DFT results

| Crystal | Symmetry | Functional | Result |
|---|---|---|---|
| CdSn2S3 | No. 44 | rVV10 | unit-cell volume 301.5 Å³; number of atoms in the cell 12 |
| Pt | R-3m | HSE12s | cell volume (hexagonal axes, 9 atoms) 136.4 Å³; volume per atom 15.15 Å³ |
| Cd4ZnO5 | No. 139 | DFT (PBE) | volume of the conventional unit cell 261.5 Å³; number of formula units Z 2; volume per atom 13.08 Å³ |
| LaPbO2Cl | No. 107 | HSE06 hybrid DFT | unit cell volume 216.6 Å³; number of formula units Z 2; volume per atom 21.66 Å³ |
| CaLaF5 | No. 123 | r2SCAN meta-GGA | unit cell volume 89.11 Å³; number of formula units Z 1 |
| B2 AuZn | - | DFT (PBE) | unit cell volume (Z = 1) 32.41 Å³ |
| Cd3Sn2MgO6 | No. 99 | rVV10 | unit-cell volume 202.0 Å³; number of formula units Z 1 |
| Zr2CN | No. 166 | RPBE | cell volume V (hexagonal axes, Z = 3) 154.0 Å³; volume per atom 12.84 Å³ |